DFT results

| formula | symmetry | functional | remark | result |
|---|---|---|---|---|
| SnCrAgSe$_4$ | Imma, no. 74 | GGA-PBEsol | other calculations of this phase find no net moment | total magnetic moment per formula unit 2.93 μB |
| Mn$_3$Hg$_7$F$_{20}$ | R$\bar{3}$m, no. 166 | r2SCAN+U | - | net magnetisation per formula unit 0.00 μ_B |
| HgHCO$_3$ | C2/m, no. 12 | HSE06+D3 | - | net moment 0.00 μB/formula unit |
| Ni3V2O8 | Cmce | revPBE+D3 | D3 may have made this false; in its own antiferromagnetic order | net magnetisation per formula unit 0.00 μ_B |
| Ir$_3$Ni$_3$Ca$_2$Sr | P2, no. 3 | r²SCAN | - | net magnetic moment 0.00 μB/formula unit |
| GaHg$_2$AgTe$_4$ | I$\bar{4}$2m, no. 121 | r2SCAN+rVV10 | - | magnetic moment 0.00 μB per formula unit |
| Na4Zr2Ge3O12 | R-3c | r²SCAN | - | net magnetic moment 0.00 μB per formula unit |
| PtNi$_2$I$_9$ | P3, no. 143 | GGA-PBEsol | another spin order may be lower | total magnetic moment 0.68 μB/formula unit |
| HgRb$_4$P$_2$ | R$\bar{3}$m, no. 166 | r²SCAN | - | total magnetic moment 0.00 μB/formula unit |
| ZnFe$_2$MnN | P4/mmm, no. 123 | HSE | another spin order may be lower | magnetic moment 8.67 μB per formula unit |
| FePdNi2 | P4/mmm | GGA-PBEsol | - | net magnetic moment 4.60 μB per formula unit |
| TiMoTe | P4/nmm | rev-vdW-DF2 | - | net moment per formula unit 0.00 μB |
| Pt$_2$Ni$_5$CoFe$_6$ | Amm2, no. 38 | r²SCAN | another spin order may be lower | net magnetic moment 24.05 μB per formula unit |
| IrNiSr$_2$O$_6$ | I4/m, no. 87 | r2SCAN+U | - | total magnetic moment per formula unit 0.00 μB |
| Co$_4$YB | P6/mmm, no. 191 | r²SCAN | - | net magnetic moment 4.47 μB per formula unit |
| InBeCs$_2$Br$_5$ | I4/mcm, no. 140 | r2SCAN+rVV10 | - | net magnetic moment 0.00 μB/formula unit |
| ReFr$_2$Br$_6$ | Fm$\bar{3}$m, no. 225 | r2SCAN+rVV10 | - | magnetic moment 0.00 μB per formula unit |
| Au$_4$Pt$_5$B | Cmcm, no. 63 | r²SCAN | - | net magnetic moment 0.00 μB per formula unit |
| Gd4Ti3O12 | P21/c | r²SCAN | the magnetic order is undecided | net magnetisation per formula unit 0.00 μ_B |
| lead iodide hydroxide | Pnma, no. 62 | r2SCAN+rVV10 | - | net moment 0.00 μB/formula unit |
| SnGaAg$_4$Mn$_2$ | R$\bar{3}$m, no. 166 | WC | another spin order may be lower | net magnetic moment 8.33 μB/formula unit |
| TaNaXe$_2$Cl$_6$ | Fm$\bar{3}$m, no. 225 | r2SCAN+rVV10 | - | total magnetic moment 0.00 μB per formula unit |
| CrNaCs$_2$F$_6$ | R$\bar{3}$m, no. 166 | r²SCAN | - | magnetic moment 3.0 μB per formula unit |
| GaZnMn$_6$C$_2$ | P4/mmm, no. 123 | SCAN | another spin order may be lower | magnetic moment 13.31 μB per formula unit |
| NiSr$_2$TeO$_6$ | I4/m, no. 87 | PBE+U | not the ground state | net magnetisation per formula unit 2.0 μ_B |
| SrAs$_2$Te$_8$Se$_2$ | C222$_1$, no. 20 | HSEsol | - | magnetic moment 0.00 μB per formula unit |
| vanadia | P2$_1$, no. 4 | r²SCAN | - | magnetic moment per formula unit 0.00 μB |
| Ru$_{16}$FeSi$_{15}$ | Fm$\bar{3}$m, no. 225 | r²SCAN | - | net magnetic moment 0.00 μB per formula unit |
| CuF | Fm-3m | r²SCAN | the magnetic order is undecided | magnetic moment per formula unit 0.1 μB |
| ReCs$_3$H$_6$ | Fm$\bar{3}$m, no. 225 | r²SCAN | another spin order may be lower | total spin moment per formula unit 2.0 μB |
| Ni$_5$Co$_5$Fe$_2$ | C2/m, no. 12 | GGA-PBEsol | - | net magnetic moment 16.40 μB/formula unit |
| PtTl | P6/mmm | r²SCAN | - | total magnetic moment per formula unit 0.00 μB |